1. Li₄Zn₃Ga (P-4m2): DFT-r2SCAN lowest principal value of ρe-ph at room temperature from r2SCAN with any correction for spin-orbit interaction 8.06 μΩ cm
2. Y5Ti3N8 (R-3m): DFT-r2SCAN lowest principal value of ρe-ph at room temperature from r2SCAN with any correction for spin-orbit interaction 38.11 μΩ cm
3. Mg3B5C (P-6m2), spin-orbit: if heavy: DFT-r2SCAN lowest principal value of ρe-ph at room temperature from r2SCAN with any correction for spin-orbit interaction 5.56 μΩ cm, ρ_max/ρ_min over directions (r2SCAN, SOC-corrected where applicable) 1.92, Ziman resistivity ρe-ph at T = 77 K (r²SCAN plus SOC correction, if any) 0.11 μΩ cm, d ln ρe-ph/dT at room temperature (r2SCAN, SOC-corrected where applicable) 0.661 % per K, r2SCAN Drude scattering time τ of electrons at room temperature, including any SOC correction 19.9 fs, r²SCAN intraband plasma frequency with spin-orbit coupling correction, if any 6.09 eV